{"formula": "LaTi₂₆Tc₂₇", "sg": "Pm-3m, #221", "xc": "r²SCAN", "unit cell volume (Z = 1) [Å³]": 806.2}
{"formula": "HfWSi", "sg": "Pnma, #62", "xc": "r²SCAN", "conventional cell volume [Å³]": 197.3, "number of atoms in the cell": 12}
{"formula": "Na2MoCl2F4", "sg": "C2/m", "xc": "GGA-PBEsol", "volume of the conventional unit cell [Å³]": 336.3, "number of atoms in the cell": 18, "volume per atom [Å³]": 18.68}
{"formula": "TiTaGe", "sg": "I4/mmm", "xc": "PET-OMat-S (machine-learned potential)", "volume of the unit cell [Å³]": 207.2, "number of atoms in the cell": 12}
{"formula": "SnZn₄Se₅", "sg": "I-4m2, #119", "xc": "HSE06", "unit cell volume [Å³]": 511.8, "number of atoms in the cell": 20}
{"formula": "cubic spinel dicadmium stannate", "xc": "MACE-MPA-0 (machine-learned potential)", "volume of the conventional unit cell (56 atoms) [Å³]": 806.5, "volume per atom [Å³]": 14.40}
{"formula": "Co4Ni7Pt", "sg": "P-1", "xc": "r²SCAN", "cell volume (12 atoms) [Å³]": 132.8, "volume per atom [Å³]": 11.07}
{"formula": "Ta₆WMo", "sg": "Pmmm, #47", "xc": "r²SCAN", "unit-cell volume [Å³]": 139.6, "number of formula units Z": 1, "volume per atom [Å³]": 17.45}